DFT results

Q: What does PBEsol give for tetragonal Ag3Mn (P4/mmm) (+2.4% shear, axes [110] and [001])?
A: The mean distance to the nearest neighbour is 2.826 Å, the shortest distance from Mn to its first shell of neighbours is 2.826 Å and the longest distance from Mn to its first shell of neighbours is 2.875 Å.

Q: What does HSE06 give for NiPt3 (Imm2)?
A: The calculated band gap is 0.00 eV.